Calculated properties

Compound  Symmetry  Theory  Result
Li3SiBO5  P2_1, monoclinic  DFT-r2SCAN  unit-cell volume (Z = 2) 170.6 Å³
Be3HgS2Se2  P3m1, trigonal  DFT-PBEsol  unit-cell volume (Z = 1) 144.3 Å³; volume per atom 18.03 Å³
NbCu  P4/nmm  DFT-r2SCAN  unit-cell volume 60.74 Å³; number of formula units Z 2
Cd3Hg2SSe4  R3m  SevenNet-l3i5 (machine-learned potential)  unit-cell volume (hexagonal axes) 886.2 Å³; number of formula units Z 3
Ga3InN4  Amm2, orthorhombic  DFT-r2SCAN  unit-cell volume 198.3 Å³; number of formula units Z 2
Mo16Mg8O55Te  P1, triclinic  DFT-HSE06  unit-cell volume (Z = 1) 1310 Å³
alpha-quartz GeO2  P3_121, trigonal  DFT (LDA)  unit-cell volume 116.5 Å³; number of atoms in the cell 9
MnO  R-3m, rhombohedral  DFT-PBEsol  unit-cell volume (hexagonal axes, 6 atoms) 62.41 Å³
Y2Si2O7  P4_32_12, tetragonal  DFT-HSE06  unit-cell volume (Z = 4) 534.4 Å³
ordered Ga1.5Al1.5N2As  Pmm2, orthorhombic  DFT-PBEsol  unit-cell volume 169.4 Å³; number of atoms in the cell 12; volume per atom 14.12 Å³
β-PbO  Pbcm, orthorhombic  DFT (LDA)  unit-cell volume 145.3 Å³; number of atoms in the cell 8
AlInCu2O4  P-3m1, trigonal  DFT-PBE  unit-cell volume 97.77 Å³; number of formula units Z 1
Ba2SnGe  Amm2  MACE-MPA-0 (machine-learned potential)  unit-cell volume 293.6 Å³; number of atoms in the cell 8; volume per atom 36.70 Å³
Be2Ni7Ca3  R-3m, rhombohedral  DFT-r2SCAN  unit-cell volume (hexagonal axes) 491.8 Å³; number of formula units Z 3
TaIrTe4  Pmn21  r2SCAN+D4  unit-cell volume 649.0 Å³; number of formula units Z 4; volume per atom 27.04 Å³
MgK2GeSe4  I-42m, tetragonal  DFT (LDA)  unit-cell volume (Z = 2) 400.2 Å³